Calculated properties

Q: What does r²SCAN+rVV10 give for the rubidium silver iodide Rb₂AgI₃ (space group Pnma, No. 62)?
A: The B_0 is 15 GPa.

Task: estimate the HSE06 + SOC result for conduction-band electrons in LiGe₂N₃ (space group Cmc2₁, No. 36).
Answer: peak τ-scaled power factor σS²/τ at 300 K 2.3 ×10¹⁰ W/(m K² s), peak τ-scaled power factor σS²/τ at 600 K 6.4 ×10¹⁰ W/(m K² s) and peak τ-scaled power factor σS²/τ at 900 K 11 ×10¹⁰ W/(m K² s)

Task: estimate the r2SCAN result for CoRh₆Pt₅ intermetallic (space group Immm, No. 71).
Answer: ω_p 5.22 eV, square root of the mean-square Fermi velocity 3.53 ×10⁵ m/s, resistivity–mean free path product (ρλ) 7.11 ×10⁻¹⁶ Ω m², ω_p,min 5.16 eV, Drude plasma energy (maximum over directions) 5.29 eV and best-axis ρλ 6.85 ×10⁻¹⁶ Ω m²

Task: estimate the HSE06 result for the B_{Si}-Va_{N} complex in beta-Si₃N₄ (space group P6₃/m, No. 176) (remark: B_Si–v_N(-4) can rearrange into a lower defect; the host may rearrange around B_Si–v_N(-4); B_Si–v_N(-4) may not be converged).
Answer: metastable E(3-/4-) - E_VBM 5.57 eV and metastable E_CBM - E(3-/4-) 0.20 eV

Q: What does r2SCAN give for SrAu₂InAl intermetallic (space group P4/nmm, No. 129)?
A: The ΔE_f is -0.7 eV atom⁻¹.

Q: What does r2SCAN give for the gallium aluminum oxide GaAlO₃ (space group Pna2₁, No. 33)?
A: The c-axis hole effective mass is 4.5 m₀, the a-axis hole mass m_h,a is 15 m₀ and the hole eff. mass (b direction) is 24 m₀.

Task: estimate the PBEsol result for LaPt5 (space group R3m).
Answer: D(E) averaged from about 0.4 eV below to about 0.4 eV above E_F 0.962 states/eV per atom

Task: estimate the r2SCAN result for Sc₂Rh₄GaSn intermetallic (space group R-3m, No. 166).
Answer: total magnetic moment per atom 0.1 μB per atom